DFT results

At the r2SCAN meta-GGA level, NaSrCdBi (space group F-43m) shows a unit cell volume (Z = 4) of 497.4 Å³ and a volume per atom of 31.09 Å³.
At the PET-OMat-S (machine-learned potential) level, rubidium zinc phosphide (RbZnP) (space group P$\bar{6}$m2) shows a unit cell volume of 80.99 Å³ and a number of atoms in the cell of 3.
At the optB88-vdW level, B2 AlIr (space group Pm$\bar{3}$m) shows a unit cell volume (Z = 1) of 27.84 Å³ and a volume per atom of 13.92 Å³.
At the r2SCAN meta-GGA level, BaCa2Ru2O7 (space group Cmc21) shows a unit cell volume (Z = 4) of 614.4 Å³ and a volume per atom of 12.80 Å³.
At the DFT (PBEsol) level, intermetallic Sc$_{2}$Cu$_{2}$Sn (space group P4/mbm) shows a unit cell volume of 174.4 Å³, a number of atoms in the cell of 10 and a volume per atom of 17.44 Å³.
At the DFT (PBEsol) level, Ga$_{2}$BSb$_{3}$ (space group P3m1) shows a unit cell volume of 149.3 Å³ and a number of atoms in the cell of 6.
According to DFT (PBEsol), intermetallic TaNi$_{2}$Al$_{3}$ (space group P4/mmm) has a unit cell volume of 79.28 Å³ and a number of atoms in the cell of 6.
According to r²SCAN+D3(BJ), Pt$_{5}$Se$_{7}$Te$_{3}$ (space group Cm) has a unit cell volume (30 atoms) of 655.4 Å³.
At the CHGNet 0.3.0 (machine-learned potential) level, silver indium vanadium oxide (Ag$_{2}$InVO$_{5}$) (space group P4mm) shows a unit cell volume (Z = 1) of 119.0 Å³.
At the DFT (PBEsol) level, iridium nickel silicide (Ir$_{3}$NiSi$_{4}$) (space group R3) shows a unit cell volume (hexagonal axes, Z = 3) of 306.9 Å³ and a volume per atom of 12.79 Å³.
At the DFT-LDA level, rock salt SnS (space group Fm$\bar{3}$m) shows a unit cell volume (8 atoms) of 188.1 Å³.
At the HSE03 level, hafnium palladium copper germanide (HfPdCuGe$_{2}$) (space group I$\bar{4}$m2) shows a unit cell volume (Z = 2) of 160.4 Å³ and a volume per atom of 16.04 Å³.
At the HSE06 hybrid DFT level, Ca3Al2Si2Te2 (space group R-3m) shows a unit cell volume (hexagonal axes, 27 atoms) of 695.2 Å³.
At the r²SCAN0 level, potassium actinium bromide (K$_{3}$AcBr$_{6}$) (space group P$\bar{6}$m2) shows a unit cell volume of 378.0 Å³ and a number of atoms in the cell of 10.
According to rev-vdW-DF2, Sn$_{3}$WSTe$_{7}$ (space group Pm) has a unit cell volume of 355.1 Å³ and a number of atoms in the cell of 12.
According to rSCAN, Cu$_{2}$Cd$_{2}$PAs (space group P$\bar{6}$m2) has a unit cell volume of 106.2 Å³ and a number of atoms in the cell of 6.